Calculated properties

- B19 TiPd, +0.5% [001] uniaxial strain: r2SCAN longest center-to-vertex distance in the Ti coordination polyhedron 3.028 Å, mean transverse strain ε<sub>trans</sub> -0.155 %